Calculated properties

Formula; Space group; Functional; Volume [Å³ per atom]
Ga2O2Ti; Pmma, orthorhombic; r2SCAN meta-GGA; 13.7
DyLiS2; R-3m, rhombohedral; r2SCAN meta-GGA; 20.4
BrI2Li3; Cmc21, orthorhombic; HSE06 hybrid DFT; 30.2
Ag4Al3La2Si; P-4m2, tetragonal; PET-OMat-S (machine-learned potential); 21.3